{"compound": "orthorhombic Ta2NbIr3", "space_group": "Imma, orthorhombic", "method": "r2SCAN", "absorption of a small sphere in water (400 to 700 nm) [μm²/μm³]": 8.9, "absorption of a small sphere in water (700 to 1350 nm) [μm²/μm³]": 4.3}
{"compound": "tetragonal SrLa2In3", "space_group": "P4/mmm, tetragonal", "method": "r2SCAN", "remark": "metallic, and in good metals electrons carry most of the heat", "bulk over shear modulus": 2.08, "longitudinal sound speed [km/s]": 3.35, "transverse sound speed [km/s]": 1.82, "mean sound speed [km/s]": 2.03, "Debye temperature [K]": 190, "minimum lattice thermal conductivity [W/(m K)]": 0.39}
{"compound": "rock salt magnesium monoxide", "system": "He hopping between interstitial positions, q = 0", "method": "CCSD(T) embedded in RPA+", "remark": "this method missed its lab check", "migration barrier (in all three dimensions) [eV]": 0.76}
{"compound": "Os(0001) on a Nb2O5(100) substrate", "method": "r2SCAN+rVV10", "remark": "this method failed a lab check: work of separation", "work of separation [J/m²]": 2.10}
{"compound": "orthorhombic phosphorus(V) nitride (P3N5)", "space_group": "Pnnm, orthorhombic", "method": "r2SCAN", "formation energy [eV per atom]": -0.2, "experimental value": "P3N5 (phase not stated): formation enthalpy = -298 kJ/mol"}
{"compound": "rhombohedral RbBe2CrF8", "space_group": "R-3, rhombohedral", "method": "r2SCAN+U shifted to the HSE06 gap", "refractive index at long wavelengths": 1.41, "electronic permittivity": 1.99, "refractive index at 589 nm": 1.42, "birefringence at long wavelengths": 0.004, "birefringence at 589 nm": 0.004, "Abbe number": 87}
{"compound": "SrRhF6", "space_group": "R-3", "method": "HSE06", "computed least direct gap [eV]": 2.37}
{"compound": "hexagonal Cs3Ru2Cl9", "space_group": "P63/mmc, hexagonal", "method": "HSE06", "computed band gap [eV]": 1.8}
{"compound": "tetragonal LaNi3Si", "space_group": "P4mm, tetragonal", "method": "r2SCAN", "magnetic moment [μB per atom]": 0.1}
{"compound": "MgAs2O6", "space_group": "P-31m", "method": "vdW-DF2", "volume [Å³ per atom]": 11}
{"compound": "monoclinic TlSrF5", "space_group": "C2/c, monoclinic", "method": "r2SCAN shifted to the HSE06 gap", "refractive index at long wavelengths": 1.63, "electronic permittivity": 2.66, "refractive index at 589 nm": 1.65, "birefringence at long wavelengths": 0.037, "birefringence at 589 nm": 0.038, "Abbe number": 46}
{"compound": "tetragonal Sr2CaCu3O6", "space_group": "P4/mmm, tetragonal", "method": "r2SCAN+U", "volume [Å³ per atom]": 14}